{"formula": "Rh2SnAs", "sg": "P21/c", "case": "(0 1 0) surface plane, slab: large", "xc": "RPBE", "RPBE-calculated hydrogen adsorption energy ΔE_H* [eV]": -0.18}
{"formula": "MgGa2SnAs4", "sg": "I-4", "case": "(1 0 0) surface plane", "xc": "RPBE", "RPBE-calculated hydrogen adsorption energy ΔE_H* [eV]": 0.36}
{"formula": "Ni5Pt3", "sg": "R-3m", "case": "(10-11) surface plane", "xc": "RPBE", "RPBE-calculated hydrogen adsorption energy ΔE_H* [eV]": -0.44, "RPBE Ead(OH) [eV]": 0.11, "RPBE adsorption energy of H relative to that of OH [eV]": -0.55}